First-principles data

* K₂PdO₂ in Cmc2₁: PBEsol calculated lowest direct band-gap energy E_dir 1.518 eV
* Pd₆Al in R3̄: SevenNet-0 (machine-learned potential) formation energy -0.38 eV per atom
* yttrium oxysulfate (Y₂O₂(SO₄)) in C2/c, at 600 K: r2SCAN upper cut-off frequency enclosing 50% of the integrated spectral thermal conductivity κ(ω) 93 cm⁻¹, upper cut-off frequency enclosing 90% of the integrated spectral thermal conductivity κ(ω) 469 cm⁻¹
* K14In4O13 in P21/c: r2SCAN average Bader charge of K 0.81 e, average Bader charge of In 1.69 e, average Bader charge of O -1.39 e